According to r²SCAN, RbKBa5MgFe4W2O19 (space group P3m1) has a cell volume V (33 atoms) of 491.7 Å³ and a volume per atom of 14.90 Å³.

At the PBE level, Co2MoAl (space group Fm-3m) shows a cell volume of 204.8 Å³ and a number of atoms in the cell of 16.

According to r²SCANh, LiAu3Ga4S8 (space group Pmc21) has a unit cell volume of 704.6 Å³ and a number of formula units Z of 2.

According to r²SCAN+rVV10, PdPtNi4B2 (space group Amm2) has a cell volume V of 163.7 Å³ and a number of atoms in the cell of 16.